formula & symmetry & method & result \\
\hline
intermetallic Ta$_{3}$NbW$_{2}$Zn$_{2}$ & I4mm & DFT-r2SCAN & ρ$_{calc}$ 14.35 g/cm3; mean nearest-neighbour distance 2.770 angstrom; lattice parameter along the a axis 4.638 angstrom; lattice constant c 12.20 angstrom; average bond length from Nb to its 14 closest atoms 2.961 angstrom; average bond length from Ta to its 14 closest atoms 2.958 angstrom \\
RbPdI$_{2}$Br$_{6}$ & P1 & r2SCAN+rVV10 & m$_{h}$* at 14° from [111] 1.9 m_0; m$_{h}$* at 12° from [1$\bar{1}$1] 2.0 m_0; m$_{h}$* at 33° from [10$\bar{1}$] 25 m_0 \\